First-principles data

Calculations on CaMn$_{2}$C$_{2}$ (No. 139) with r2SCAN yield a Ca 3d contribution to N(E$_{F}$) in states per eV per Ca atom of 0.13, a Mn 3d contribution to N(E$_{F}$) in states per eV per Mn atom of 0.43 and a C 2p contribution to N(E$_{F}$) in states per eV per C atom of 0.11. With r2SCAN+rVV10 with HSE06 band edges, we obtain for R3m RbIO3(11-20) on P42/mnm SnO2(110) a valence band offset E$_{v}$(film) − E$_{v}$(substrate) of 1.40 eV and a conduction band offset E$_{c}$(film) − E$_{c}$(substrate) of 2.13 eV. With PBEsol+DMFT, we obtain for MnPt$_{6}$In (No. 123) a long-time d-shell moment in the paramagnet (maximum over sites) of 3.942 μ_B and a max. d-shell μ$_{inst}$ of 4.047 μ_B. Calculations on CoMn$_{3}$(PO$_{4}$)$_{4}$ (No. 6) with r2SCAN+U yield a heat of formation of -2.22 eV/atom. Calculations on Fr$_{2}$CeAgI$_{6}$ (No. 225) with r2SCAN+U yield a highest zero-field quadrupole resonance frequency of the I nuclei of 92.6 MHz. Calculations on TiAl28 (I-43m) with r2SCAN yield a 400–700 nm absorption cross section per volume of a sphere in water in the small-particle limit of 3.3 μm²/μm³ and a 700–1350 nm absorption cross section per volume of a sphere in water in the small-particle limit of 0.90 μm²/μm³. With HSE06, we obtain for Fr$_{3}$Mn$_{2}$Br$_{7}$ (No. 139) a calculated bandgap of 4.34 eV. Calculations on the Si$_\text{Hf}$-F$_\text{O}$ complex in HfZrO$_{4}$ (No. 7) (alloy in an ordered configuration) with PBE0 (remark: some electrons of Si_Hf(-2) may be the host's own) yield a pair binding energy ((F$_\text{O}$-Si$_\text{Hf}$)′ from F$_\text{O}^{•}$ + Si$_\text{Hf}$′′, positive if bound) of 0.65 eV.